DFT results

Pb4V3O10 [I4/mmm] | r2SCAN (remark: another spin order may be lower) | magnetic moment: 3.00 μB/formula unit
Pb2YF7 [C2/c] | r2SCANh | total magnetic moment per formula unit: 0.00 μB